We ran SevenNet-l3i5+D3(BJ) (machine-learned potential) on Ga3In3S2Se4 in No. 8 and found that its volume of the conventional unit cell is 623.0 Å³ and its number of formula units Z is 2.
We ran LDA on InGa3P2As2 in P3m1 and found that its conventional cell volume is 176.2 Å³, its number of formula units Z is 1 and its volume per atom is 22.03 Å³.
We ran LDA on BrCl4Na5 in No. 166 and found that its unit cell volume (hexagonal axes) is 645.0 Å³ and its number of formula units Z is 3.
When Fe2P3YZn in No. 63 is calculated with PBE, the conventional cell volume is 487.5 Å³, the number of formula units Z is 4 and the volume per atom is 17.41 Å³.
We ran r2SCAN on LaY2Ir7B2 in R-3m and found that its volume of the unit cell (hexagonal axes) is 576.0 Å³ and its number of atoms in the cell is 36.
When cubic O3Sb2 is calculated with AM05, the conventional cell volume is 1443 Å³ and the number of atoms in the cell is 80.
We ran r2SCAN on Al6Fe5Mn in No. 12 and found that its volume of the unit cell (Z = 2) is 303.6 Å³ and its volume per atom is 12.65 Å³.
When Pb3Sn3Se4S2 in P1 is calculated with rVV10, the cell volume V (Z = 1) is 352.8 Å³ and the volume per atom is 29.40 Å³.
When HgSe in No. 62 is calculated with rVV10, the unit-cell volume (8 atoms) is 231.1 Å³ and the volume per atom is 28.89 Å³.
When BaGe4Pd6 in No. 187 is calculated with r2SCAN, the volume of the conventional unit cell is 190.3 Å³ and the number of atoms in the cell is 11.
We ran PET-OMat-S (machine-learned potential) on Ga3Ge2 in No. 127 and found that its unit cell volume is 201.0 Å³ and its number of atoms in the cell is 10.
When ClGeLi3S2 in No. 11 is calculated with r2SCAN, the unit cell volume is 278.5 Å³, the number of formula units Z is 2 and the volume per atom is 19.89 Å³.